SrVO2(SeO3)F (Pbca), Ni on V's site; r²SCAN with HSE06 band edges (remark: further charges may be stable); emission bandwidth at 300 K for electron capture by a center of charge +1 0.63 eV
mullite-type Bi₂Al₄O₉, O vacancy, on the 4g position, fractional coordinates 0.14, 0.07, 0; r²SCAN with HSE06 band edges (remark: further charges may be stable); PL band width W(300 K) for hole capture by the +1 state 0.64 eV
CaSeO4 (I41/a), O vacancy; r²SCAN with HSE06 band edges (remark: further charges may be stable); emission bandwidth at 300 K for electron capture by a center of charge +2 1.01 eV
Ga2S3 (Imm2), N on S's site, site 4d at 0 0.33 0.24; r²SCAN with HSE06 band edges (remark: further charges may be stable); emission bandwidth at 300 K for electron capture by a center of charge 0 0.47 eV
hexagonal AgCuAl₂O₄ (P6̄m2, no. 187), Al antisite on the Cu site; r²SCAN with HSE06 band edges (remark: further charges may be stable); emission bandwidth at 300 K for electron capture by a center of charge +2 0.37 eV
monoclinic gallia, Mo incorporated on the Ga sublattice, 4i Wyckoff site with reduced coordinates (0.09, 0, 0.29); DD-RSH-CAM; emission bandwidth at 300 K for electron capture by a center of charge +3 0.82 eV
zinc monoselenide, As incorporated on the Se sublattice; HSE06 (remark: further charges may be stable); emission bandwidth at 300 K for electron capture by a center of charge 0 0.34 eV
MgZn2S3 (Imm2), S on Zn's site; r²SCAN with HSE06 band edges; PL band width W(300 K) for hole capture by the -1 state 0.48 eV
trigonal SrMg₂S₃ (P3̄m1, no. 164), Mg vacancy; r²SCAN with HSE06 band edges (remark: further charges may be stable); emission bandwidth at 300 K for electron capture by a center of charge +2 0.69 eV
tetragonal BaMo₄O₈(PO₄)₂ (I4̄2m, no. 121), Nb incorporated on the Mo sublattice; r²SCAN with HSE06 band edges; PL band width W(300 K) for hole capture by the -1 state 0.67 eV
rock-salt rubidium hydride (Fm3̄m, no. 225), H vacancy; r²SCAN+rVV10 with HSE06 band edges; PL band width W(300 K) for hole capture by the 0 state 0.54 eV
monoclinic AsSF (P2₁/m, no. 11), F vacancy; r²SCAN+rVV10 with HSE06 band edges (remark: further charges may be stable); emission bandwidth at 300 K for electron capture by a center of charge +1 0.55 eV
chalcopyrite GaAlP₂, Co incorporated on the Ga sublattice; r²SCAN with HSE06 band edges; emission bandwidth at 300 K for electron capture by a center of charge 0 0.24 eV
Ba2P2S6 (P21/c), Br on S's site, site 4e at 0.31 0.53 0.25; r²SCAN+rVV10 with HSE06 band edges; emission bandwidth at 300 K for electron capture by a center of charge +1 0.59 eV
tetragonal strontium tungsten oxide (P4/nbm, no. 125), F incorporated on the O sublattice; r²SCAN with HSE06 band edges (remark: further charges may be stable); PL band width W(300 K) for hole capture by the 0 state 0.60 eV
monoclinic BaTi₂F₁₀ (C2/c, no. 15), H in an interstitial position; r²SCAN with HSE06 band edges; PL band width W(300 K) for hole capture by the 0 state 0.58 eV
monoclinic CoNbO₄ (C2/m, no. 12), Co antisite on the Nb site; r²SCAN with HSE06 band edges; PL band width W(300 K) for hole capture by the -2 state 0.45 eV
InAl2P3 (Cc), P on Al's site, site 4a at 0.0 0.42 1; r²SCAN with HSE06 band edges; PL band width W(300 K) for hole capture by the +1 state 0.32 eV
triclinic SrZr(PO₄)₂ (P1̄, no. 2), Mn incorporated on the Zr sublattice; r²SCAN with HSE06 band edges (remark: further charges may be stable); emission bandwidth at 300 K for electron capture by a center of charge 0 0.89 eV
monoclinic aluminum orthotantalate (C2/m, no. 12), Ta antisite on the Al site; r²SCAN with HSE06 band edges; PL band width W(300 K) for hole capture by the +1 state 0.61 eV
orthorhombic PZT 20/80 (Cmm2, no. 35), Al incorporated on the Ti sublattice, 4e site (0, 0.1, 0.45); r²SCAN with HSE06 band edges; emission bandwidth at 300 K for electron capture by a center of charge 0 0.55 eV
K5Y2Si4O13F (P21/m), K vacancy, site 2e at 0.3 0.25 0.49; r²SCAN with HSE06 band edges (remark: further charges may be stable); emission bandwidth at 300 K for electron capture by a center of charge 0 0.75 eV
orthorhombic Ca₂VO₄Cl (Pbcm, no. 57), Si incorporated on the vanadium sublattice; r²SCAN with HSE06 band edges (remark: further charges may be stable); emission bandwidth at 300 K for electron capture by a center of charge 0 0.74 eV
triclinic calcium metagermanate (P1̄, no. 2), Sb incorporated on the Ge sublattice, 2i Wyckoff site with reduced coordinates (0.15, 0.91, 0.22); r²SCAN with HSE06 band edges (remark: further charges may be stable); PL band width W(300 K) for hole capture by the -1 state 0.70 eV
rhombohedral Bi₆SeO₁₂ (R3̄, no. 148), Bi interstitial; r²SCAN with HSE06 band edges (remark: further charges may be stable); emission bandwidth at 300 K for electron capture by a center of charge +2 0.50 eV
molybdenite (molybdenum(IV) sulfide) (P6₃/mmc, no. 194), Br incorporated on the S sublattice; HSE06; PL band width W(300 K) for hole capture by the 0 state 0.25 eV
orthorhombic Ba₃ThSe₅S₂ (Imm2, no. 44), N incorporated on the S sublattice; r²SCAN+rVV10 with HSE06 band edges; emission bandwidth at 300 K for electron capture by a center of charge 0 0.50 eV
monoclinic Na₂BeB₂O₅ (C2/c, no. 15), O vacancy, 8f lattice site located at 0.16, 0.33, 0.66; r²SCAN with HSE06 band edges (remark: further charges may be stable); PL band width W(300 K) for hole capture by the 0 state 1.01 eV
γ-Sr₂GeSe₄, Se antisite on the Ge site; r²SCAN+rVV10 with HSE06 band edges; emission bandwidth at 300 K for electron capture by a center of charge +1 0.38 eV
kappa-aluminium oxide, O vacancy, crystallographic site 4a located at 0.02, 0.17, 0.14; r²SCAN with HSE06 band edges; emission bandwidth at 300 K for electron capture by a center of charge +1 0.94 eV
trigonal PbAs₂O₆ (P3̄1m, no. 162), Tl incorporated on the Pb sublattice; r²SCAN with HSE06 band edges; emission bandwidth at 300 K for electron capture by a center of charge 0 0.54 eV
CdCN2 (R-3m), Co on Cd's site; r²SCAN with HSE06 band edges; PL band width W(300 K) for hole capture by the -1 state 0.56 eV